{"formula": "Mo2FeB2 (110) surface", "sg": "P4/mbm", "case": "terminated by half a plane of B, with Mo2B2 beneath", "xc": "r2SCAN meta-GGA", "work function [eV]": 4.88}
{"formula": "LiSiB6 (010) surface", "sg": "Cmce", "case": "Li-terminated, with Si beneath", "xc": "r2SCAN meta-GGA", "work function [eV]": 4.63}
{"formula": "CaYPt4Sn2 (11-20) surface", "sg": "P-6m2", "case": "9.0-Å-thick slab", "xc": "r2SCAN meta-GGA", "work function [eV]": 4.01}
{"formula": "Mn2Fe2AlB4 (071) surface", "sg": "Immm", "xc": "DFT (PBEsol)", "work function [eV]": 5.01}
{"formula": "NbSiAs (100) surface", "sg": "P4/nmm", "case": "terminated by half a plane of NbSiAs, with NbSiAs beneath", "xc": "r2SCAN meta-GGA", "work function [eV]": 4.64}
{"formula": "Ti3GeN (130) surface", "sg": "Cmcm", "case": "Ge-terminated, with 3 Ti beneath", "xc": "r2SCAN meta-GGA", "work function [eV]": 4.03}
{"formula": "SrIrGe3 (101) surface", "sg": "I4mm", "case": "terminated by half a plane of Sr, with Ge and Ge beneath", "xc": "r2SCAN meta-GGA", "work function [eV]": 2.74}
{"formula": "Hf2RuRh (110) surface", "sg": "P4/mmm", "case": "4.5-Å-thick slab", "xc": "r2SCAN meta-GGA", "work function [eV]": 4.07}
{"formula": "Cu2GaSe2S (001) surface", "sg": "Cc", "case": "Se2S-terminated, with CuGa beneath", "xc": "r2SCAN meta-GGA", "work function [eV]": 6.23}
{"formula": "RhZn2Ga (0001) surface", "sg": "P63/mmc", "case": "15.8-Å-thick slab", "xc": "r2SCAN meta-GGA", "work function [eV]": 4.21}
{"formula": "WTe2", "case": "Bi_Te center in a sheet, substituted fraction x = 1/24", "xc": "DFT (PBEsol)", "work function [eV]": 4.70}
{"formula": "Ho2NiAl8 (112) surface", "sg": "P4/mmm", "case": "spin-unpolarized", "xc": "r2SCAN meta-GGA", "work function [eV]": 4.04}